HfCoGe₂ (P4/nmm, no. 129)
functional: hybrid DFT (HSE06)
bulk modulus B: 145 GPa

β-zirconium molybdate
functional: DFT (r2SCAN)
bulk modulus B: 103 GPa
measured: ZrMo2O8 (ε): bulk modulus 74 GPa

TlSn₄ (R-3m, no. 166)
functional: DFT (r2SCAN)
bulk modulus B: 30 GPa

LuYCo2C2 (P42/mcm)
functional: DFT (r2SCAN)
bulk modulus B: 140 GPa

CsRh10Al8Te2 (P4/mmm)
functional: DFT (PBEsol)
bulk modulus B: 89 GPa

Ni₆AlSi (Fm-3m, no. 225)
functional: DFT (r2SCAN)
bulk modulus B: 221 GPa

Ba2Au5Zn5 (Amm2)
functional: DFT (r2SCAN)
bulk modulus B: 70 GPa

In₂SnO₅ (Pnma, no. 62)
functional: DFT (r2SCAN)
bulk modulus B: 178 GPa

Zr3Fe8Al (P3m1)
functional: DFT (r2SCAN)
bulk modulus B: 141 GPa

La₂NiRh₂Si₃ (Amm2, no. 38)
functional: DFT (r2SCAN)
bulk modulus B: 127 GPa

Zr₂CuSi (P2₁/m, no. 11)
functional: DFT (r2SCAN)
bulk modulus B: 138 GPa

La₄IrS₃ (I4/mmm, no. 139)
functional: r2SCAN+rVV10
bulk modulus B: 71 GPa

La2TiVO6 (P21/c)
functional: r2SCAN+U
bulk modulus B: 165 GPa

Sc₅RuPd₄ (P4/mmm, no. 123)
functional: DFT (r2SCAN)
bulk modulus B: 127 GPa

TiCuB (Cmcm)
functional: DFT (r2SCAN)
bulk modulus B: 194 GPa

MgZrIrAl (F-43m, no. 216)
functional: PET-OMat-S (machine-learned potential)
bulk modulus B: 139 GPa

potassium hexafluoroantimonate (Fm-3m, no. 225)
functional: DFT (r2SCAN)
bulk modulus B: 16 GPa

CdPb₂SnTe₄ (P2/m, no. 10)
functional: DFT (PBEsol)
bulk modulus B: 47 GPa

Ta₂WGeSi₅ (C2, no. 5)
functional: PET-OMat-S (machine-learned potential)
bulk modulus B: 186 GPa

ordered CdGe₀.₅Si₀.₅P₂ (I-4, no. 82)
functional: DFT (r2SCAN)
bulk modulus B: 78 GPa

Ta4Nb3W (P4/mmm)
functional: DFT (r2SCAN)
bulk modulus B: 202 GPa

AlTiO₃ (P1, no. 1)
functional: r2SCAN+U
bulk modulus B: 226 GPa

LiSr₂NS (P4/mmm, no. 123)
functional: PBEsol+D3
bulk modulus B: 63 GPa

La₂Mg₄CoPt (Amm2, no. 38)
functional: DFT (r2SCAN)
bulk modulus B: 54 GPa

Ta₄Nb₃ (P6/mmm, no. 191)
functional: PET-OMAD-S (machine-learned potential)
bulk modulus B: 172 GPa

SrCa₂GaN (P4/mmm, no. 123)
functional: r2SCAN+rVV10
bulk modulus B: 51 GPa

Ca₃TiTa₃N₈ (R-3m, no. 166)
functional: DFT (r2SCAN)
bulk modulus B: 190 GPa

KGaH₂ (Cmcm, no. 63)
functional: DFT (PBEsol)
bulk modulus B: 21 GPa

TiRuAl2 (F-43m)
functional: PET-OMat-S (machine-learned potential)
bulk modulus B: 162 GPa

Ca₂ZnSn₂ (C2/m, no. 12)
functional: DFT (r2SCAN)
bulk modulus B: 46 GPa

CuCrTe₄ (P2/m, no. 10)
functional: r2SCAN+rVV10
bulk modulus B: 37 GPa

Ca₄Al₆WO₁₆ (I-43m, no. 217)
functional: PBE0
bulk modulus B: 89 GPa
measured: Ca4Al6WO16 (sodalite type): bulk modulus 59 GPa